Computed values

cubic Tl₂ZnVF₆ in Fm-3m, No. 225 by HSE -> calculated Eg^dir 2.47 eV, calculated band-gap energy (incl. SOC) 2.30 eV
MgAl₂O₄(110) with a Ta(110) overlayer by r²SCAN+rVV10 -> shortest interatomic distance across the interface 2.18 Å, interfacial dipole energy 1.41 eV